crystal	case	functional	median energy of optical transitions [eV]	strain energy [meV per atom]	σ$_{uniaxial}$ (tensile > 0) [GPa]
β-AgAlO$_2$	under uniaxial strain of +1.5% in the [010] direction, other dimensions fixed	DFT (r2SCAN)	8.299	1.395	2.707